r2SCAN+U predicts that Ba2Fe2As4O11 (I4/mcm) has a n(As 4p) per atom summed over filled states of 1.8, an occupied As 4p band center relative to the valence band maximum of -3.73 eV, a n(O 2p) per atom summed over filled states of 5.1 and an occupied O 2p band center relative to the valence band maximum of -2.85 eV.

DFT-r2SCAN gives Y<sub>3</sub>Ru<sub>2</sub>Ga (P4/mmm) a n(Y 4d) per atom summed over filled states of 2.1, a normalized first moment of the occupied Y 4d projected density of states about E<sub>F</sub> of -1.86 eV, a n(Ru 4d) per atom summed over filled states of 7.5, a normalized first moment of the occupied Ru 4d projected density of states about E<sub>F</sub> of -1.57 eV, a n(Ga 4s) per atom summed over filled states of 1.2 and a normalized first moment of the occupied Ga 4s projected density of states about E<sub>F</sub> of -6.26 eV.

r2SCAN+U gives Rb<sub>4</sub>AgNp<sub>3</sub>O<sub>12</sub> (Im-3m) a n(Rb 4p) per atom summed over filled states of 5.9, a normalized first moment of the occupied Rb 4p projected density of states about E<sub>F</sub> of -9.08 eV, a n(Ag 4d) per atom summed over filled states of 9.6, a normalized first moment of the occupied Ag 4d projected density of states about E<sub>F</sub> of -2.42 eV, a n(Np 6d) per atom summed over filled states of 1.7 and a normalized first moment of the occupied Np 6d projected density of states about E<sub>F</sub> of -3.39 eV.

DFT-r2SCAN predicts that LaIr<sub>2</sub>Ga<sub>2</sub> (P4/nmm) has a n(La 5d) per atom summed over filled states of 2.0, a normalized first moment of the occupied La 5d projected density of states about E<sub>F</sub> of -3.02 eV, a n(La 4f) per atom summed over filled states of 0.2, a normalized first moment of the occupied La 4f projected density of states about E<sub>F</sub> of -2.03 eV, a n(Ir 5d) per atom summed over filled states of 8.1 and a normalized first moment of the occupied Ir 5d projected density of states about E<sub>F</sub> of -2.61 eV.

DFT-r2SCAN gives La<sub>2</sub>AuGe<sub>3</sub> (Imm2) a n(Ge 4s) per atom summed over filled states of 1.3, a normalized first moment of the occupied Ge 4s projected density of states about E<sub>F</sub> of -8.89 eV, a n(Ge 4p) per atom summed over filled states of 2.9 and a normalized first moment of the occupied Ge 4p projected density of states about E<sub>F</sub> of -3.06 eV.

DFT-r2SCAN predicts that Mn<sub>2</sub>Ir<sub>5</sub>SiB<sub>2</sub> (P4/mbm) has a n(Mn 3d) per atom summed over filled states of 5.5, a normalized first moment of the occupied Mn 3d projected density of states about E<sub>F</sub> of -3.23 eV, a n(Ir 5d) per atom summed over filled states of 8.0, a normalized first moment of the occupied Ir 5d projected density of states about E<sub>F</sub> of -4.01 eV, a n(Si 3p) per atom summed over filled states of 2.8 and a normalized first moment of the occupied Si 3p projected density of states about E<sub>F</sub> of -5.80 eV.

DFT-r2SCAN predicts that Sr2CuAuP2 (P-6m2) has a n(Cu 3d) per atom summed over filled states of 9.8, a normalized first moment of the occupied Cu 3d projected density of states about E<sub>F</sub> of -3.56 eV, a n(Au 5d) per atom summed over filled states of 9.6, a normalized first moment of the occupied Au 5d projected density of states about E<sub>F</sub> of -5.83 eV, a n(P 3p) per atom summed over filled states of 4.6 and a normalized first moment of the occupied P 3p projected density of states about E<sub>F</sub> of -3.50 eV.

r2SCAN+rVV10 predicts that KCuUSe<sub>3</sub> (Cmcm) has a n(K 3p) per atom summed over filled states of 6.0, an occupied K 3p band center relative to the valence band maximum of -14.10 eV, a n(Cu 3d) per atom summed over filled states of 9.7, an occupied Cu 3d band center relative to the valence band maximum of -2.36 eV, a n(U 6d) per atom summed over filled states of 2.5 and a n(U 5f) per atom summed over filled states of 2.9.

r2SCAN+rVV10 predicts that CuAlBr<sub>4</sub> (P-42c) has a n(Cu 3d) per atom summed over filled states of 9.9, an occupied Cu 3d band center relative to the valence band maximum of -0.56 eV, a n(Al 3p) per atom summed over filled states of 1.6, a n(Br 4p) per atom summed over filled states of 5.4 and an occupied Br 4p band center relative to the valence band maximum of -3.48 eV.

DFT-r2SCAN gives Hf<sub>2</sub>Co<sub>2</sub>Ga (Immm) a n(Ga 4p) per atom summed over filled states of 2.6 and a normalized first moment of the occupied Ga 4p projected density of states about E<sub>F</sub> of -3.32 eV.

DFT-r2SCAN predicts that Fr3NaLi2(BO3)2 (P-1) has a n(B 2p) per atom summed over filled states of 1.1, an occupied B 2p band center relative to the valence band maximum of -3.53 eV, a n(O 2p) per atom summed over filled states of 5.2 and an occupied O 2p band center relative to the valence band maximum of -1.97 eV.

r2SCAN+U predicts that Ni<sub>7</sub>UO<sub>2</sub>(BO<sub>4</sub>)<sub>2</sub>(BO<sub>3</sub>)<sub>2</sub> (Pnnm) has a n(Ni 3d) per atom summed over filled states of 8.2, an occupied Ni 3d band center relative to the valence band maximum of -2.74 eV, a n(U 6d) per atom summed over filled states of 1.6, an occupied U 6d band center relative to the valence band maximum of -4.97 eV, a n(U 5f) per atom summed over filled states of 2.4 and an occupied U 5f band center relative to the valence band maximum of -3.07 eV.

DFT-r2SCAN gives klebelsbergite (Sb<sub>4</sub>O<sub>4</sub>(SO<sub>4</sub>)(OH)<sub>2</sub>) a n(H 1s) per atom summed over filled states of 0.3, an occupied H 1s band center relative to the valence band maximum of -6.26 eV, a n(S 3p) per atom summed over filled states of 1.2 and an occupied S 3p band center relative to the valence band maximum of -6.62 eV.

DFT-r2SCAN gives ScNiGe (Pnma) a n(Sc 3d) per atom summed over filled states of 1.9, a normalized first moment of the occupied Sc 3d projected density of states about E<sub>F</sub> of -2.24 eV, a n(Ni 3d) per atom summed over filled states of 8.9, a normalized first moment of the occupied Ni 3d projected density of states about E<sub>F</sub> of -2.10 eV, a n(Ge 4s) per atom summed over filled states of 1.4 and a normalized first moment of the occupied Ge 4s projected density of states about E<sub>F</sub> of -9.25 eV.

DFT-r2SCAN gives Ir3PtB3 (R-3) a n(Ir 5d) per atom summed over filled states of 7.8, a normalized first moment of the occupied Ir 5d projected density of states about E<sub>F</sub> of -3.81 eV, a n(Pt 5d) per atom summed over filled states of 8.7, a normalized first moment of the occupied Pt 5d projected density of states about E<sub>F</sub> of -4.29 eV, a n(B 2p) per atom summed over filled states of 2.4 and a normalized first moment of the occupied B 2p projected density of states about E<sub>F</sub> of -5.15 eV.

DFT-r2SCAN predicts that SrBiO<sub>2</sub>F (P2<sub>1</sub>/m) has a n(F 2p) per atom summed over filled states of 5.8 and an occupied F 2p band center relative to the valence band maximum of -3.12 eV.

DFT-r2SCAN predicts that YIn<sub>2</sub>Sn<sub>2</sub> (Cmcm) has a n(Y 4d) per atom summed over filled states of 2.3, a normalized first moment of the occupied Y 4d projected density of states about E<sub>F</sub> of -2.32 eV, a n(In 5s) per atom summed over filled states of 1.2, a normalized first moment of the occupied In 5s projected density of states about E<sub>F</sub> of -4.89 eV, a n(In 5p) per atom summed over filled states of 1.8 and a normalized first moment of the occupied In 5p projected density of states about E<sub>F</sub> of -3.50 eV.

r2SCAN+rVV10 gives Nb<sub>3</sub>WSe<sub>2</sub>S<sub>6</sub> (Imm2) a n(Nb 4d) per atom summed over filled states of 4.1, a n(W 5d) per atom summed over filled states of 4.8, a n(Se 4p) per atom summed over filled states of 4.2, a normalized first moment of the occupied Se 4p projected density of states about E<sub>F</sub> of -2.87 eV, a n(S 3p) per atom summed over filled states of 4.4 and a normalized first moment of the occupied S 3p projected density of states about E<sub>F</sub> of -3.34 eV.

DFT-r2SCAN predicts that PdIrVO<sub>6</sub> (P-31c) has a n(Pd 4d) per atom summed over filled states of 8.0, an occupied Pd 4d band center relative to the valence band maximum of -4.02 eV, a n(Ir 5d) per atom summed over filled states of 6.6, an occupied Ir 5d band center relative to the valence band maximum of -3.82 eV, a n(V 3d) per atom summed over filled states of 3.0 and an occupied V 3d band center relative to the valence band maximum of -4.48 eV.

DFT-r2SCAN predicts that PtAgAu<sub>4</sub> (Cmmm) has a n(Pt 5d) per atom summed over filled states of 9.3, a normalized first moment of the occupied Pt 5d projected density of states about E<sub>F</sub> of -2.34 eV, a n(Ag 4d) per atom summed over filled states of 9.8, a normalized first moment of the occupied Ag 4d projected density of states about E<sub>F</sub> of -4.40 eV, a n(Au 5d) per atom summed over filled states of 9.8 and a normalized first moment of the occupied Au 5d projected density of states about E<sub>F</sub> of -4.17 eV.

DFT-r2SCAN predicts that Ca<sub>2</sub>Ir<sub>4</sub>AlSi<sub>3</sub> (P-4m2) has a n(Ir 5d) per atom summed over filled states of 8.3, a normalized first moment of the occupied Ir 5d projected density of states about E<sub>F</sub> of -3.35 eV, a n(Al 3p) per atom summed over filled states of 2.1, a normalized first moment of the occupied Al 3p projected density of states about E<sub>F</sub> of -4.26 eV, a n(Si 3p) per atom summed over filled states of 2.9 and a normalized first moment of the occupied Si 3p projected density of states about E<sub>F</sub> of -4.36 eV.

r2SCAN+U gives CrSb(PO<sub>4</sub>)<sub>2</sub> (P2<sub>1</sub>/m) a n(Cr 3d) per atom summed over filled states of 4.0, an occupied Cr 3d band center relative to the valence band maximum of -2.21 eV, a n(Sb 5s) per atom summed over filled states of 1.7, an occupied Sb 5s band center relative to the valence band maximum of -5.67 eV, a n(Sb 5p) per atom summed over filled states of 1.3 and an occupied Sb 5p band center relative to the valence band maximum of -4.62 eV.

r2SCAN+rVV10 gives Cs<sub>2</sub>Yb<sub>2</sub>SbP (P4mm) a n(Cs 5p) per atom summed over filled states of 5.9, a normalized first moment of the occupied Cs 5p projected density of states about E<sub>F</sub> of -11.07 eV, a n(Yb 5d) per atom summed over filled states of 1.6, a n(Yb 4f) per atom summed over filled states of 13.9 and a n(Sb 5s) per atom summed over filled states of 1.5.

r2SCAN+rVV10 gives La8NTe3S3 (R-3m) a n(Te 5s) per atom summed over filled states of 1.6, a normalized first moment of the occupied Te 5s projected density of states about E<sub>F</sub> of -11.96 eV, a n(Te 5p) per atom summed over filled states of 4.4, a normalized first moment of the occupied Te 5p projected density of states about E<sub>F</sub> of -3.65 eV, a n(S 3p) per atom summed over filled states of 4.4 and a normalized first moment of the occupied S 3p projected density of states about E<sub>F</sub> of -4.69 eV.